First-principles data

r²SCAN+rVV10 predicts that Ta₃NbMoS₁₀ [R3m] has a net moment of 0.00 μB/formula unit.

r2SCAN predicts that ScTa₂C₃ [C2/m] has a net moment of 0.00 μB/formula unit.

r²SCAN+rVV10 gives Sr₃SnTe₄ [Pm3̄m] a net moment of 0.00 μB/formula unit.

r²SCAN+U predicts that BaMoO₃ [P4/mmm] has a net moment of 0.00 μB/formula unit.

r²SCAN+rVV10 predicts that BiPtTiO6 [P21/c] has a net moment of 0.00 μB/formula unit.

r2SCAN predicts that Mn₂SnSb [P6̄m2] has a net moment of 0.00 μB/formula unit.

r²SCAN+rVV10 gives ottemannite Sn2S3 [Pnma] a net moment of 0.00 μB/formula unit.

r2SCAN predicts that KRuWO₆ [F4̄3m] has a net moment of 0.00 μB/formula unit.

PW91 gives KCrSe₂ [R3̄m] a net moment of 3.0 μB/formula unit.

r2SCAN gives VRhIr [Cmcm] a net moment of 0.00 μB/formula unit.

r2SCAN gives BaOs₂O₆ [Fm3̄m] a net moment of 0.00 μB/formula unit.

r2SCAN predicts that La₄YAg [P4/mmm] has a net moment of 0.43 μB/formula unit.

r²SCAN+rVV10 gives GdRuGa3 [Pm-3m] (remark: the magnetic order is undecided) a net moment of 2.33 μB/formula unit.

r2SCAN gives Zr₂CSe MAX phase a net moment of 0.00 μB/formula unit.

r²SCAN+rVV10 gives NaCaSnBrCl₄ [Cm] a net moment of 0.00 μB/formula unit.

r2SCAN gives Nb₂B₂C [P6̄m2] a net moment of 0.00 μB/formula unit.

r2SCAN gives FrK₂As [P3̄m1] a net moment of 0.00 μB/formula unit.

r2SCAN gives Ni3InN [P63/mmc] (remark: the magnetic order is undecided) a net moment of 0.17 μB/formula unit.

r²SCAN+rVV10 predicts that Zr₂TaTe₂ [I4/mmm] has a net moment of 0.00 μB/formula unit.

r2SCAN predicts that YS₂ (yttrium disulfide) [P4/nmm] has a net moment of 0.00 μB/formula unit.

r2SCAN predicts that PdBe₄Zn [F4̄3m] has a net moment of 0.00 μB/formula unit.

r²SCAN+rVV10 predicts that BaRh₅Sb₃ [Cmcm] has a net moment of 0.00 μB/formula unit.

r2SCAN predicts that YPt₄Al [Cmmm] has a net moment of 0.00 μB/formula unit.

r2SCAN predicts that Fe₁₀Ga₃Sb₄ [P6₃/m] has a net moment of 24.77 μB/formula unit.